Simulation summary

DFT (PBEsol) run on Cd4ZnSTe4 (No. 5) finished: unit cell volume (20 atoms) = 617.5 Å³
revTPSS run on NaBO2 (R-3c) finished: unit cell volume (hexagonal axes) = 799.9 Å³, number of atoms in the cell = 72
DFT (LDA) run on Ti3Pb2S2 (No. 166) finished: unit cell volume (hexagonal axes, Z = 3) = 415.9 Å³
HSE06+D3 run on (Se2S2)(SO3F)2 (No. 2) finished: unit cell volume (Z = 1) = 228.2 Å³, volume per atom = 16.30 Å³
r2SCAN+rVV10 run on Cs2Na12Te7 (P-6) finished: unit cell volume = 667.6 Å³, number of atoms in the cell = 21
DFT (PBEsol) run on BeTe (No. 136) finished: unit cell volume = 185.8 Å³, number of formula units Z = 4
r2SCAN+rVV10 run on 1T-MnTe2 (No. 164) finished: unit cell volume (Z = 1) = 78.98 Å³, volume per atom = 26.33 Å³
DFT (r2SCAN) run on FeCo2 (P-1) finished: unit cell volume (Z = 2) = 67.44 Å³
rigid-ion Morse (force field) run on SnGe2SiO8 (No. 47) finished: unit cell volume (12 atoms) = 116.9 Å³
DFT (r2SCAN) run on Y3Pt2Ga9 (Immm) finished: unit cell volume = 511.8 Å³, number of atoms in the cell = 28
hybrid DFT (HSE06) run on Li3La5Bi3FeV4O24 (No. 1) finished: unit cell volume = 484.4 Å³, number of formula units Z = 1, volume per atom = 12.11 Å³
DFT (PBEsol) run on Li2PbSi (P63/mmc) finished: unit cell volume (Z = 2) = 173.8 Å³
DFT (r2SCAN) run on CuZn2O3 (No. 6) finished: unit cell volume = 822.2 Å³, number of formula units Z = 12
DFT (PBEsol) run on MgPt3Ga3 (R-3) finished: unit cell volume (hexagonal axes, Z = 6) = 675.0 Å³
PBE+D3(BJ) run on HfTe2 (P-3m1) finished: unit cell volume = 85.19 Å³, number of formula units Z = 1
r2SCAN+rVV10 run on C4H4O4N4 (No. 33) finished: unit cell volume (Z = 4) = 634.9 Å³